First-principles data

- amorphous ZrO2 with a crystalline WZr metal gate, with 2 O/nm² at the interface: r2SCAN meta-GGA (remark: a learned potential made the glass; this method failed its lab check) effective work function (EWF) 3.875 eV
- amorphous ZrO2 with a crystalline Ti3Re metal gate: r2SCAN meta-GGA (remark: a learned potential made the glass; this method failed its lab check) effective work function (EWF) 3.645 eV
- amorphous Al2O3 with a crystalline Ti3Ir metal gate, with 2 O/nm² at the interface: r2SCAN meta-GGA (remark: a learned potential made the glass; this method failed its lab check) effective work function (EWF) 3.895 eV
- amorphous ZrO2 with a largely disordered CdPt metal gate, with 4.5 O/nm² at the interface: r2SCAN meta-GGA (remark: a learned potential made the glass; this method failed its lab check) effective work function (EWF) 5.231 eV
- amorphous HfSiO4 with a crystalline NbZrC2 metal gate, with 2 O/nm² at the interface: r2SCAN meta-GGA (remark: a learned potential made the glass; this method failed its lab check) effective work function (EWF) 5.566 eV
- IrW on amorphous ZrO2: r2SCAN meta-GGA (remark: a learned potential made the glass; this method failed a lab check: effective work function on HfO₂) effective work function (EWF) 4.33 eV
- amorphous HfO2 with a crystalline AgCu metal gate: r2SCAN meta-GGA (remark: a learned potential made the glass; this method failed its lab check) effective work function (EWF) 4.134 eV